According to hybrid DFT (HSE06), MgPd2Ga in P4/mmm (remark: doubtful: it relaxed to a cell whose proportions differ from the given one's by over 8%) has a cell volume V (4 atoms) of 60.02 Å³.

According to rVV10, ZrSnS₂Te₂ in Cm, #8 has a cell volume V of 346.0 Å³, a number of formula units Z of 2 and a volume per atom of 28.83 Å³.

According to r²SCAN+D4, ZnWTe₂Cl₂ in P3m1, #156 has a volume of the unit cell of 144.4 Å³, a number of formula units Z of 1 and a volume per atom of 24.07 Å³.

According to DFT (r2SCAN), LuCo in Cmcm, #63 has a unit cell volume (8 atoms) of 147.5 Å³.

According to PBEsol+U, CmO in Fm-3m (remark: not the ground state) has a cell volume (8 atoms) of 121.9 Å³ and a volume per atom of 15.24 Å³.

At the DFT (r2SCAN) level, NiGe₂ in Cmce, #64 shows a conventional cell volume of 355.4 Å³, a number of atoms in the cell of 24 and a volume per atom of 14.81 Å³.

At the vdW-DF-C09 level, Cu₃In in I4/mmm, #139 (remark: doubtful: it relaxed to a cell whose proportions differ from the given one's by over 8%) shows a unit cell volume (Z = 2) of 110.5 Å³.

According to DFT (PBEsol), Hf2GeN in P63/mmc has a unit cell volume (8 atoms) of 119.2 Å³ and a volume per atom of 14.90 Å³.

At the DFT (r2SCAN) level, SrPt in Fd-3m, #227 shows a unit cell volume (Z = 8) of 363.2 Å³.

According to DFT (r2SCAN), Ca2PdAu in Amm2 has a unit-cell volume (8 atoms) of 194.2 Å³.

At the DFT (PBEsol) level, CrB-type HfNi shows a unit cell volume of 125.2 Å³, a number of formula units Z of 4 and a volume per atom of 15.64 Å³.

According to rVV10, SnZr₃STe₇ in P3m1, #156 has a cell volume V (12 atoms) of 373.1 Å³.

At the DFT (r2SCAN) level, IrZnGe in Pnma, #62 shows a cell volume of 176.9 Å³, a number of atoms in the cell of 12 and a volume per atom of 14.74 Å³.

At the r²SCAN+U level, Fe11O16 in Cmc21 shows a unit-cell volume (Z = 4) of 1162 Å³.

According to DFT (PBEsol), ZrNiGe in Pnma, #62 has a volume of the conventional unit cell (Z = 4) of 182.9 Å³.

According to WC, CaSbNO2 in I4/mcm has a volume of the conventional unit cell of 245.4 Å³ and a number of formula units Z of 4.

At the MACE-MPA-0 (machine-learned potential) level, SrIn₂Ag in P4/mmm, #123 shows a volume of the conventional unit cell (4 atoms) of 106.6 Å³ and a volume per atom of 26.65 Å³.

At the MACE-MPA-0 (machine-learned potential) level, Ca₄YScSe₆ in C2/m, #12 shows a unit cell volume (24 atoms) of 595.1 Å³ and a volume per atom of 24.80 Å³.

At the PET-OMat-S (machine-learned potential) level, Pb₃CdSeTe₃ in Amm2, #38 shows a cell volume of 554.2 Å³ and a number of atoms in the cell of 16.

According to r²SCAN+rVV10, Ga₂V₂O₇ in C2/m, #12 has a conventional cell volume (Z = 2) of 251.9 Å³.

At the r²SCAN+U+rVV10 level, MnMoCl₆ in P1, #1 shows a unit-cell volume (8 atoms) of 196.1 Å³ and a volume per atom of 24.51 Å³.

At the DFT (PBEsol) level, Au₂CuSn in P4/mmm, #123 shows a unit cell volume (4 atoms) of 68.16 Å³ and a volume per atom of 17.04 Å³.

According to DFT (PBEsol), L12 AgPt₃ has a unit cell volume of 61.10 Å³ and a number of formula units Z of 1.

According to MEAM (force field), PtCu₂ in P2₁/m, #11 has a unit cell volume of 78.54 Å³, a number of formula units Z of 2 and a volume per atom of 13.09 Å³.